{"formula": "cubic In1 Ir1 Li2", "sg": "F4̄3m, no. 216", "xc": "r²SCAN", "elastic modulus c11 [GPa]": 107, "elastic modulus c12 [GPa]": 82.9, "elastic modulus c44 [GPa]": 53.9}